Compound & Space group & Functional & Bulk modulus [GPa] \\
\hline
monoclinic Cu2HgSiSe3S & Cm, monoclinic & r2SCAN+rVV10 & 73 \\